{"compound": "wurtzite-derived Mg2SbN3", "system": "C substituting for N, 4a site at x = 0, y = 0.35, z = 0.88, in equilibrium with the competing phases the host would decompose into", "method": "r2SCAN with HSE06 band edges", "remark": "further charges may be stable", "formation energy with Fermi level at valence band top (charge 0) [eV]": 4.66, "formation energy with Fermi level at valence band top (charge -1) [eV]": 6.11}
{"compound": "Fe2ZrSiP", "space_group": "I4mm", "method": "r²SCAN", "colour CIELAB (L*)": 70, "colour CIELAB (a*)": 2, "colour CIELAB (b*)": 2, "colour CIELAB (C*)": 3}
{"compound": "BiAgTeO6", "space_group": "P-31c", "method": "r²SCAN", "field gradient Vzz (Ag) [×10²¹ V/m²]": -1.98, "field gradient's asymmetry (Ag)": 0.00, "field gradient Vzz (Bi) [×10²¹ V/m²]": 20.2, "field gradient's asymmetry (Bi)": 0.00, "quadrupole coupling size (Bi) [MHz]": 206, "highest NQR line (Bi) [MHz]": 34.4}
{"compound": "SrGeAs2", "space_group": "I-42d", "method": "r2SCAN+SOC", "valence spin splitting [meV]": 0.00, "valence spin splitting coefficient α [eV Å]": 0.15, "conduction spin splitting [meV]": 24}
{"compound": "Pt2NbTi", "space_group": "P4/mmm", "method": "r²SCAN", "field gradient Vzz (Ti) [×10²¹ V/m²]": 0.05, "field gradient's asymmetry (Ti)": 0.00, "field gradient's asymmetry (Nb)": 0.00}
{"compound": "ordered YPd2Sn0.5Ge1.5", "space_group": "P-4m2", "method": "r²SCAN", "states at Fermi level with spin-orbit coupling [per eV per atom]": 0.52}
{"compound": "MnBaS2", "space_group": "Pnma", "method": "r²SCAN", "mean spins with what they induce (Mn) [μB]": 4.77}
{"compound": "ReTiAlO6", "space_group": "Cmmm", "method": "r2SCAN+U", "net magnetic moment [μB/atom]": 0.00}
{"compound": "ZnCa2N2", "space_group": "I4/mmm", "system": "Zn antisite on the N site, growth conditions giving the lowest defect formation energy", "method": "r2SCAN with HSE06 band edges", "remark": "further charges may be stable", "formation energy with Fermi level at valence band top (charge +1) [eV]": 1.75, "formation energy with Fermi level at valence band top (charge 0) [eV]": 2.94, "formation energy with Fermi level at valence band top (charge -1) [eV]": 4.66}
{"compound": "ordered ZrMoSi0.25Ge0.75", "space_group": "Pm", "method": "r²SCAN", "lattice constant a [Å]": 7.025, "lattice constant b [Å]": 3.557, "lattice constant c [Å]": 8.313, "density [g/cm³]": 7.952, "mean distance to the nearest neighbour [Å]": 2.631, "β of the conventional cell [°]": 90.26}
{"compound": "In2Ca5P6", "space_group": "Pbam", "method": "r²SCAN", "field gradient Vzz (In) [×10²¹ V/m²]": 11.5, "field gradient's asymmetry (In)": 0.17, "quadrupole coupling size (In) [MHz]": 215, "highest NQR line (In) [MHz]": 35.7}
{"compound": "CoCd2BaF8", "space_group": "P2/m", "method": "HSE", "sizes of the largest moments within atomic spheres (Co) [μB]": 2.67}
{"compound": "Ca(BC4N4)2·3H2O", "space_group": "P-1", "method": "r2SCAN+rVV10", "gap slope with pressure [meV/GPa]": -1.5, "calculated gap slope with log volume [eV]": 0.01, "calculated least direct gap slope with log volume [eV]": -0.03, "hydrostatic bulk modulus [GPa]": 7.4}
{"compound": "ScHfRuRh", "space_group": "P4mm", "method": "r²SCAN", "colour CIELAB (L*)": 73, "colour CIELAB (a*)": 3, "colour CIELAB (b*)": 7, "colour CIELAB (C*)": 8}
{"compound": "Ti6GaSn2", "space_group": "P-62m", "method": "r2SCAN+SOC", "volume [Å³/atom]": 18.1}
{"compound": "K2AmF6", "space_group": "Immm", "method": "r2SCAN shifted to the HSE06 gap", "refractive index at long wavelengths": 1.50, "electronic permittivity": 2.26, "refractive index at 589 nm": 1.52, "birefringence at long wavelengths": 0.057, "birefringence at 589 nm": 0.061, "Abbe number": 57}